DFT (r2SCAN) predicts that LiH2AsO4 (No. 33) has a bulk over shear modulus of 2.16, a longitudinal sound speed of 4.60 km/s, a transverse sound speed of 2.46 km/s, a mean sound speed of 2.75 km/s, a Debye temperature of 365 K and a minimum lattice thermal conductivity of 1.1 W/(m K).
r2SCAN+U predicts that the VMnLiF6 (100) surface (No. 102) (3 F termination above LiMnV) has a surface energy of 0.75 J/m².
r2SCAN+rVV10 predicts that BeSiSb2 (I-42d) has a rms displacement along one axis at 298 K (Be) of 0.101 Å, a rms displacement along one axis at 298 K (Si) of 0.089 Å and a rms displacement along one axis at 298 K (Sb) of 0.087 Å.
DFT (PBEsol) gives Mg7S5SeTe (No. 160) a volume of 24.4 Å³ per atom.
DFT (PBEsol) predicts that V2Lu (No. 191) has a lattice constant a of 4.493 Å, a lattice constant c of 2.944 Å, a density of 8.933 g/cm³ and a mean distance to the nearest neighbour of 2.711 Å.
DFT (r2SCAN) predicts that Zr2Ti (Cmcm) has a unscreened plasma energy of free electrons of 2.56 eV, a least unscreened plasma energy over polarisations of 2.23 eV, a lowest plasmon of 9.55 eV, a plasmonic quality −ε1/ε2 at 633 nm of 0.05, a sunlight absorbed by an opaque piece of 37 % and a daylight through a 10 nm film of 16 %.
RPA@r2SCAN gives TeSe (F-43m) (remark: doubtful: it includes the strain energy of another functional's geometry) a formation energy of 0.67 eV per atom.
DFT (r2SCAN) gives Pt7ScSr2P3 (No. 119) an electrons per atom (filled shells, Sc 3d) of 1.8, a band centre from the Fermi level (filled shells, Sc 3d) of -3.38 eV, an electrons per atom (filled shells, Pt 5d) of 9.0, a band centre from the Fermi level (filled shells, Pt 5d) of -3.73 eV, an electrons per atom (filled shells, P 3p) of 3.8 and a band centre from the Fermi level (filled shells, P 3p) of -4.60 eV.
DFT (r2SCAN) predicts that Nb2TaB4 (No. 71) has an elastic constant (C44) of 245 GPa, an elastic constant (C55) of 205 GPa and an elastic constant (C66) of 255 GPa.
r2SCAN+rVV10 predicts that CdHg3Se4 (No. 31) has a vibrational free energy (50 K) of 16 meV/atom, a vibrational free energy (100 K) of 6 meV/atom, a vibrational free energy (200 K) of -29 meV/atom, a vibrational free energy (298 K) of -75 meV/atom, a vibrational free energy (600 K) of -261 meV/atom and a vibrational free energy (1000 K) of -567 meV/atom.
r2SCAN+U predicts that K3Mn(CO3)(PO4) (P21/m) has an energy above hull of 0.0 meV/atom and a density of 2.90 g/cm³.
DFT-LDA gives a neutral C interstitial in Ti8GaC4 (I4/m) (26-atom cell) a density of states within about 0.4 eV of the Fermi level of 0.565 states/eV per atom.
DFT (PBEsol) gives CuNi (No. 38) (at the lattice parameters of RhCu) a net magnetic moment of 0.16 μB per atom.
SevenNet-0 (machine-learned potential) gives GaScN2 (No. 166) a volume of 10.6 Å³ per atom.
DFT (r2SCAN) predicts that Rb2GdIrO6 (Fm-3m) has a unscreened plasma energy of free electrons of 1.37 eV, a lowest plasmon of 0.58 eV, a width of clear window above plasmon of 0.00 eV, a sunlight absorbed by an opaque piece of 68 %, a daylight through a 10 nm film of 42 % and a mean interband ε2 from 800 to 2500 nm of 5.6.
mTASK gives Pd9Fe2Hf (No. 123) ((110) plane strained biaxially by +1%) a net magnetic moment of 0.77 μB per atom.